First-principles data

Compound	Symmetry	Case	Functional	Result
AgTcCl4	P-1	-	r2SCAN+rVV10	cell volume per atom 23 A^3/atom
Sr7Cu44As23	Fm-3m	-	DFT-r2SCAN	bare Drude plasma energy 1.59 eV; lowest plasmon energy 15.76 eV; solar absorptance α_s (opaque) 52 %; visible light transmittance of a 10 nm film 29 %; average interband ε₂ between 800 and 2500 nm 27
monoclinic SrSb5	No. 12	-	r2SCAN+rVV10	density of states at the Fermi level 0.37 per eV per atom
L11 PtCu	-	at a pressure of 3 GPa	DFT-r2SCAN	cell volume per atom 13 A^3/atom
Lu2TaNbO8	P-1	2 + 2 superlattice	DFT-r2SCAN	harmonic mean of the directional hole effective masses 1.815 m0
LaCuSi3	I4mm	-	DFT-r2SCAN	ρλ product along the least favorable axis 26.0 ×10⁻¹⁶ Ω m²
orthorhombic Zr3FeC	No. 63	-	DFT-r2SCAN	largest on-site spin moment (sphere-integrated) 2.56 μ_B
gamma-MnO2	No. 12	T = 600 K	r2SCAN+U	cubic force at classical thermal amplitudes (% of harmonic) 17; Γ_4ph as a percentage of Γ_total for heat-carrying phonons 6; coherence contribution to lattice thermal conductivity in percent 2